Computed values

Within LDA, rhombohedral Ca3MgC4N8 (R-3m, #166) is found to have a cell volume (hexagonal axes, Z = 3) of 623.1 Å³.
ZnIn3BiTe4 (P1) was studied in PET-OMat-S+D3(BJ) (machine-learned potential), where its cell volume equals 307.1 Å³, its number of formula units Z equals 1 and its volume per atom equals 34.12 Å³.
Within r2SCAN+rVV10, orthorhombic cadmium peroxide (Pnnm, #58) is found to have a cell volume of 75.24 Å³ and a number of atoms in the cell of 6.
Within PET-OMat-S (machine-learned potential), monoclinic Mn3Co2Pt3Ni4 (P2/m, #10) is found to have a cell volume of 153.0 Å³ and a number of formula units Z of 1.
HfTiN2O (I4mm) was studied in PBEsol, where its cell volume (Z = 2) equals 154.8 Å³.
Within PET-OMat-S (machine-learned potential), Ba2Fe4P3Br3 (Amm2) is found to have a cell volume of 571.3 Å³, a number of formula units Z of 2 and a volume per atom of 23.81 Å³.
monoclinic Ba2Lu2O5 (C2/m, #12) was studied in PBEsol, where its cell volume equals 314.7 Å³ and its number of atoms in the cell equals 18.
cubic AuSn2 (Fm-3m, #225) was studied in PBEsol, where its cell volume (12 atoms) equals 297.6 Å³.
monoclinic sodium yttrium diphosphate (P21, #4) was studied in r2SCAN, where its cell volume equals 306.0 Å³ and its number of formula units Z equals 2.
Within PBEsol, orthorhombic Mg2CdWSe6 (Imm2, #44) is found to have a cell volume of 595.5 Å³ and a number of formula units Z of 2.
Within r2SCAN+D3(BJ)-ATM+SOC, cubic YRhPdIn (F-43m, #216) is found to have a cell volume (16 atoms) of 295.0 Å³.
tetragonal Cu5S4 (I-42m, #121) was studied in r2SCAN+rVV10, where its cell volume (Z = 2) equals 290.5 Å³ and its volume per atom equals 16.14 Å³.
Within PBEsol, orthorhombic barium metastannate (Cmcm, #63) is found to have a cell volume (Z = 4) of 287.8 Å³.
Within r2SCAN, Mg2Cd2TeSe3 (P1) is found to have a cell volume of 233.0 Å³ and a number of atoms in the cell of 8.
orthorhombic RbKSe3 (Cmc21, #36) was studied in PBEsol, where its cell volume equals 613.5 Å³ and its number of formula units Z equals 4.
Within r2SCAN, Zr3Zn4 (I4/mmm) is found to have a cell volume of 249.2 Å³ and a number of formula units Z of 2.